{"formula": "Dy6InS4", "sg": "Cmcm", "xc": "r²SCAN", "formation energy [eV/atom]": -1.81}
{"formula": "TlIBr3", "sg": "P-1", "xc": "r2SCAN+rVV10", "formation energy [eV/atom]": -0.38}
{"formula": "BiAuCl6", "sg": "P-1", "xc": "r2SCAN+rVV10", "formation energy [eV/atom]": -0.88}
{"formula": "Y2ScSb3", "sg": "C2/m", "xc": "r2SCAN+rVV10", "formation energy [eV/atom]": -1.30}
{"formula": "half-Heusler ThPtSn", "xc": "r²SCAN", "formation energy [eV/atom]": -1.18}
{"formula": "Rb2ZrS4", "sg": "Pbca", "xc": "r2SCAN+rVV10", "formation energy [eV/atom]": -1.53}
{"formula": "La5Fe3Ga2", "sg": "I2_13", "xc": "r²SCAN", "formation energy [eV/atom]": -0.07}
{"formula": "Mg2Ni2Ga", "sg": "C2/c", "xc": "r²SCAN", "formation energy [eV/atom]": -0.28}
{"formula": "Ti2W", "sg": "P-3m1", "xc": "LDA", "formation energy [eV/atom]": -0.04}
{"formula": "TlBa2NbO6", "sg": "I4/m", "xc": "r²SCAN", "formation energy [eV/atom]": -2.60}
{"formula": "Ba2CuMgSb2F14", "sg": "P-1", "xc": "r2SCAN+U", "formation energy [eV/atom]": -3.08}
{"formula": "TlAcS2", "sg": "R-3m", "xc": "r2SCAN+rVV10", "formation energy [eV/atom]": -1.72}